Calculated properties

| Formula | Symmetry | Method | Result |
|---|---|---|---|
| CaZnS2 | Pmn21 | r2SCAN+rVV10, harmonic, at constant volume | harmonic heat capacity at 298 K by r2SCAN 91.6 J/(mol K) |
| K2Hg3IrO6 | C2/m | r2SCAN | energy above hull 71 meV/atom; cohesive energy 3.10 eV/atom; states at Fermi level 0.09 per eV per atom; unenhanced Sommerfeld coefficient 2.4 mJ/(mol K²); density 8.51 g/cm³; formation energy with spin-orbit coupling -0.826 eV/atom |